First-principles data

Within GGA-PBE, D03 Fe3Ge is found to have a charge-current spin polarization Pj (majority spin positive) of 28 % and a majority-minus-minority spin difference in the squared Drude plasma frequency Δ(ω_p²) of 5.6 eV².